Computed values

Crystal, Space group, System, Theory, Result
tetragonal Li-Sc-Sn compound LiScSn₂, No. 123, element: Sn, "r2SCAN, harmonic", ratio of the lowest phonon gap's upper edge to its lower (1 if there is no gap) by r2SCAN 1.11; zero-point energy by r2SCAN 29.4 meV per atom; vibrational entropy at 298 K by r2SCAN 143.6 J/(mol K); mean frequency of Sn's vibrations by r2SCAN 99 cm⁻¹; mean force constant of Sn by r2SCAN 77 N/m; root-mean-square displacement of Sn along one axis at 0 K by r2SCAN 0.0404 Å
K2AlH5, P4/mmm, -, "r2SCAN, harmonic", ratio of the lowest phonon gap's upper edge to its lower (1 if there is no gap) by r2SCAN 1.23; zero-point energy by r2SCAN 124.5 meV per atom; vibrational entropy at 298 K by r2SCAN 124.0 J/(mol K); harmonic heat capacity at 298 K by r2SCAN 104.0 J/(mol K)
cubic actinium phosphide AcP, No. 225, -, "r2SCAN+rVV10, harmonic", ratio of the lowest phonon gap's upper edge to its lower (1 if there is no gap) by r2SCAN 1.11; zero-point energy by r2SCAN 27.2 meV per atom; vibrational entropy at 298 K by r2SCAN 75.4 J/(mol K)
orthorhombic yttrium silver selenide YAgSe₂, No. 62, -, "r2SCAN+rVV10, harmonic", ratio of the lowest phonon gap's upper edge to its lower (1 if there is no gap) by r2SCAN 1; zero-point energy by r2SCAN 22.5 meV per atom; vibrational entropy at 298 K by r2SCAN 171.2 J/(mol K)
Li3TlCl6, C2/m, -, "r2SCAN+rVV10, harmonic", ratio of the lowest phonon gap's upper edge to its lower (1 if there is no gap) by r2SCAN 1; zero-point energy by r2SCAN 32.2 meV per atom; vibrational entropy at 298 K by r2SCAN 339 J/(mol K)
tetragonal CuBO₂, No. 122, -, "r2SCAN, harmonic", ratio of the lowest phonon gap's upper edge to its lower (1 if there is no gap) by r2SCAN 1; zero-point energy by r2SCAN 92.5 meV per atom; vibrational entropy at 298 K by r2SCAN 64.8 J/(mol K)
Ba3Lu2O6, R-3c, element: Lu, "r2SCAN, harmonic", ratio of the lowest phonon gap's upper edge to its lower (1 if there is no gap) by r2SCAN 1.04; zero-point energy by r2SCAN 43.5 meV per atom; vibrational entropy at 298 K by r2SCAN 320 J/(mol K); mean frequency of Lu's vibrations by r2SCAN 139 cm⁻¹; mean force constant of Lu by r2SCAN 257 N/m; root-mean-square displacement of Lu along one axis at 0 K by r2SCAN 0.0301 Å
hexagonal sodium zinc antimonide NaZnSb, No. 194, element: Na, "r2SCAN, harmonic", ratio of the lowest phonon gap's upper edge to its lower (1 if there is no gap) by r2SCAN 1.09; zero-point energy by r2SCAN 21.8 meV per atom; vibrational entropy at 298 K by r2SCAN 129.6 J/(mol K); mean frequency of Na's vibrations by r2SCAN 112 cm⁻¹; mean force constant of Na by r2SCAN 18 N/m; root-mean-square displacement of Na along one axis at 0 K by r2SCAN 0.0835 Å